Calculated properties

DFT (PBEsol) predicts that Ru5Fe3Ir (#44) has a unit cell volume (18 atoms) of 227.1 Å³.